{"compound": "SrLaAu", "space_group": "Cmcm", "method": "r²SCAN", "E above hull [meV atom⁻¹]": 96, "cohesive energy E_c [eV per atom]": 3.57, "density of states at the Fermi energy [per eV per atom]": 0.93, "Sommerfeld constant without mass enhancement [mJ/(mol K²)]": 6.60, "ρ_calc [g/cm³]": 7.34, "spin-orbit-corrected formation energy per atom [eV per atom]": -0.519}
{"compound": "ordered Hf2.5Ti2.5Ge3", "space_group": "Amm2", "method": "r²SCAN", "E above hull [meV atom⁻¹]": 2, "cohesive energy E_c [eV per atom]": 5.70, "density of states at the Fermi energy [per eV per atom]": 0.46, "Sommerfeld constant without mass enhancement [mJ/(mol K²)]": 8.64, "ρ_calc [g/cm³]": 9.39, "spin-orbit-corrected formation energy per atom [eV per atom]": -0.798}
{"compound": "RhIr2Al3 intermetallic", "space_group": "P4/mmm", "method": "r²SCAN", "E above hull [meV atom⁻¹]": 1, "cohesive energy E_c [eV per atom]": 6.16, "density of states at the Fermi energy [per eV per atom]": 0.21, "Sommerfeld constant without mass enhancement [mJ/(mol K²)]": 2.94, "ρ_calc [g/cm³]": 11.79, "spin-orbit-corrected formation energy per atom [eV per atom]": -1.063}
{"compound": "ytterbium rhodium carbide (YbRh3C)", "space_group": "Pm-3m", "method": "r²SCAN", "E above hull [meV atom⁻¹]": 0.0, "cohesive energy E_c [eV per atom]": 5.63, "density of states at the Fermi energy [per eV per atom]": 1.44, "Sommerfeld constant without mass enhancement [mJ/(mol K²)]": 16.95, "ρ_calc [g/cm³]": 11.62}